Li2BaMg2Ge2 in R-3m | PBE | conventional cell volume (hexagonal axes): 484.3 Å³ | number of atoms in the cell: 21
C$_{7}$Cl$_{5}$N in Pc, #7 | r2SCAN+rVV10 | conventional cell volume: 462.2 Å³ | number of atoms in the cell: 26 | volume per atom: 17.78 Å³
CoYZn in C2/m, #12 | r²SCAN | conventional cell volume (12 atoms): 216.1 Å³
BaInRh$_{2}$ in R$\bar{3}$m, #166 | LDA | conventional cell volume (hexagonal axes, Z = 3): 293.4 Å³ | volume per atom: 24.45 Å³
rhodochrosite (manganese carbonate) in R$\bar{3}$c, #167 | PBEsol | conventional cell volume (hexagonal axes, Z = 6): 300.0 Å³
NNbO$_{2}$Sr in I4cm, #108 | PBEsol | conventional cell volume (Z = 4): 261.6 Å³
BrCa$_{2}$IO in C2/m, #12 | r²SCAN | conventional cell volume (Z = 4): 566.4 Å³ | volume per atom: 28.32 Å³
scheelite-type BaWO4 in I41/a | TM | conventional cell volume: 399.0 Å³ | number of formula units Z: 4
GeS$_{3}$Sb in R$\bar{3}$, #148 | rVV10 | conventional cell volume (hexagonal axes, 30 atoms): 735.8 Å³
Cd5Se2Te3 in I-4m2 | PBEsol | conventional cell volume (20 atoms): 633.3 Å³
fcc lanthanum in Fm$\bar{3}$m, #225 | r²SCAN | conventional cell volume: 147.7 Å³ | number of atoms in the cell: 4
InCu2 in P-3m1 | vdW-DF-cx | conventional cell volume: 46.50 Å³ | number of atoms in the cell: 3
HfTiSi2 in P21/m | SevenNet-l3i5 (machine-learned potential) | conventional cell volume: 129.6 Å³ | number of atoms in the cell: 8
AgKTe in P4/nmm, #129 | r²SCAN | conventional cell volume: 183.3 Å³ | number of atoms in the cell: 6 | volume per atom: 30.55 Å³
ScZn3AlO6 in R3m | PET-OMat-S (machine-learned potential) | conventional cell volume (hexagonal axes, 33 atoms): 382.7 Å³
BaZn2Bi2 in P-3m1 | vdW-DF-C09 | conventional cell volume: 152.4 Å³ | number of atoms in the cell: 5
TaMoFe4 in P-3m1 | r²SCAN | conventional cell volume (Z = 2): 159.0 Å³
In$_{2}$PSb in R3m, #160 | HSE06 | conventional cell volume (hexagonal axes, 24 atoms): 724.7 Å³ | volume per atom: 30.20 Å³
Al$_{2}$As$_{2}$GaSb in Imm2, #44 | r²SCAN | conventional cell volume (Z = 2): 297.8 Å³ | volume per atom: 24.82 Å³
GeSnV$_{2}$Zr$_{2}$ in Imma, #74 | PBEsol | conventional cell volume (24 atoms): 426.8 Å³
GeHf$_{2}$S$_{4}$Se$_{2}$ in Cm, #8 | HSE06+D3(BJ) | conventional cell volume: 396.7 Å³ | number of formula units Z: 2 | volume per atom: 22.04 Å³
Al$_{3}$MoSc$_{2}$ in R$\bar{3}$m, #166 | rMS-RPBEl | conventional cell volume (hexagonal axes): 331.4 Å³ | number of formula units Z: 3 | volume per atom: 18.41 Å³
Li2LaSe2 in P-3m1 | r2SCAN+rVV10 | conventional cell volume: 440.6 Å³ | number of formula units Z: 4
CuAl2O4 in I41/amd | r2SCAN+U | conventional cell volume: 261.5 Å³ | number of atoms in the cell: 28